{"compound": "La2MgH2", "space_group": "I4/mmm", "method": "r2SCAN+D3", "unit-cell volume (Z = 2) [Å³]": 218.1, "volume per atom [Å³]": 21.81}